{"compound": "monoclinic VSnNbS6", "space_group": "No. 8", "method": "r²SCAN+D3(BJ)", "formation enthalpy [eV per atom]": -0.94}
{"compound": "MoPd3Rh5", "space_group": "Imm2", "method": "DFT (r2SCAN)", "formation enthalpy [eV per atom]": -0.07}